Simulation summary

Formula & Space group & System & Method & Result \\
\hline
Zn₃Au₄AgBa₂ & P4̄m2 & - & r²SCAN & interband imaginary permittivity ε″ at 0.5 eV 63; interband imaginary permittivity ε″ at 0.75 eV 36; interband imaginary permittivity ε″ at 1 eV 30; interband imaginary permittivity ε″ at 1.25 eV 25; interband imaginary permittivity ε″ at 1.5 eV 20; interband imaginary permittivity ε″ at 2 eV 16 \\
AlIn₇P₂Sb₆ & Pm & Sn_P (next to 4 In), 1/4 substitution & r2SCAN+rVV10 & substitution energy E_sub 0.8 eV \\
CuIr₆Ru & P4/mmm & - & r²SCAN & PDOS(EF) of ruthenium 4d orbitals per eV per atom of Ru 0.95; PDOS(EF) of iridium 5d orbitals per eV per atom of Ir 1.02; PDOS(EF) of copper 3d orbitals per eV per atom of Cu 0.65 \\
Au₅As & Amm2 & - & HSE06 & bandgap calculated with spin–orbit coupling (SOC) 0.00 eV \\